Compound, Space group, Method, Remark, Result
NiCr₅Te₈, P2/m, r²SCAN, -, volume of the conventional unit cell (14 atoms) 341.8 Å³
TaTl₂RbSe₄, I-42m, GGA-PBEsol, -, volume of the conventional unit cell (16 atoms) 502.4 Å³; volume per atom 31.40 Å³
CuAu-ordered GaAlAs2, P-4m2, r²SCAN+D3(BJ)-ATM, -, volume of the conventional unit cell (4 atoms) 90.30 Å³
ZnCa₄, I4/mmm, r²SCAN+SOC, -, volume of the conventional unit cell (Z = 2) 352.3 Å³
BiV₃Sb, R-3m, GGA-PBEsol, -, "volume of the conventional unit cell (hexagonal axes, 30 atoms) 531.6 Å³; volume per atom 17.72 Å³"
NiPd₅Ru₆, Immm, PET-OMat-S (machine-learned potential), -, volume of the conventional unit cell (Z = 2) 338.6 Å³
Mo₂VCsO₈, P-3m1, PBE+U, -, volume of the conventional unit cell 235.6 Å³; number of atoms in the cell 12
SrCuGe3, I4mm, HSE, -, volume of the conventional unit cell (Z = 2) 201.7 Å³
AgInTeSe, P2/m, GGA-PBEsol, -, volume of the conventional unit cell (Z = 2) 195.8 Å³
zincblende CdSe, -, r²SCAN, -, volume of the conventional unit cell (Z = 4) 230.3 Å³
ZnInTi₂, P4/mmm, WC, -, volume of the conventional unit cell 67.04 Å³; number of formula units Z 1
TaBe₃N₃, P-6m2, r²SCAN, -, volume of the conventional unit cell (Z = 1) 55.23 Å³
zincblende SnC, -, MS2, -, volume of the conventional unit cell 128.0 Å³; number of atoms in the cell 8; volume per atom 16.00 Å³
BaZn3Si, P4/nmm, HSE, -, volume of the conventional unit cell 216.9 Å³; number of formula units Z 2; volume per atom 21.69 Å³
Al₂MgSiN₄, Pmn2₁, HSE, -, volume of the conventional unit cell (Z = 2) 167.5 Å³
AlLa₂O₃N, I4mm, r²SCAN, -, volume of the conventional unit cell 181.6 Å³; number of formula units Z 2
Nb₂Se₃S, P3m1, r²SCAN+rVV10, -, volume of the conventional unit cell 129.8 Å³; number of formula units Z 1; volume per atom 21.63 Å³
Zr6PtSi2, P-62m, r²SCAN, -, volume of the conventional unit cell (9 atoms) 180.4 Å³
Pb3Ga2O6, I4/mmm, DFT-LDA, -, volume of the conventional unit cell 297.5 Å³; number of formula units Z 2; volume per atom 13.52 Å³
NiCoK₂F₆, P4/mmm, GGA-PBEsol, "doubtful: a missing or small moment may come from starting with too little spin, or none", volume of the conventional unit cell 122.4 Å³; number of atoms in the cell 10
Ru₆ScP₄, P-6m2, LAK, -, volume of the conventional unit cell 154.4 Å³; number of atoms in the cell 11
KIn3, Fm-3m, GGA-PBEsol, -, volume of the conventional unit cell (Z = 4) 435.8 Å³
Ir₂NbTi, P4/mmm, r²SCAN, -, volume of the conventional unit cell 61.48 Å³; number of formula units Z 1
Al₂PdZr₂, P4/mbm, N12, -, volume of the conventional unit cell (Z = 2) 183.2 Å³; volume per atom 18.32 Å³
Ga₂InHf, I4/mmm, r²SCAN, -, volume of the conventional unit cell 149.8 Å³; number of atoms in the cell 8
HfMgLa₂O₆, R-3, r²SCAN, -, "volume of the conventional unit cell (hexagonal axes, Z = 3) 392.1 Å³"
V₂OSe₂, I4/mmm, GGA-PBE, -, volume of the conventional unit cell 207.0 Å³; number of atoms in the cell 10
NbS₂Cl₂, C2/m, vdW-DF-cx, -, volume of the conventional unit cell 429.8 Å³; number of formula units Z 4
Mo3O3N, P63/m, GGA-PBEsol, -, volume of the conventional unit cell (Z = 2) 166.2 Å³
Ti5VAg8, Cmmm, r²SCAN, not the ground state; doubtful, volume of the conventional unit cell 472.3 Å³; number of formula units Z 2; volume per atom 16.87 Å³
InB₃P₃As, P3m1, GGA-PBEsol, -, volume of the conventional unit cell (Z = 1) 121.5 Å³; volume per atom 15.19 Å³
B2 InPd, -, GGA-PBEsol, -, volume of the conventional unit cell 34.14 Å³; number of formula units Z 1